First-principles data

[r²SCAN+rVV10] PtBr2 (space group C2/c, #15): conventional cell volume = 325.3 Å³, number of formula units Z = 4
[r2SCAN] HoTl (space group Pm-3m, #221): conventional cell volume (Z = 1) = 52.84 Å³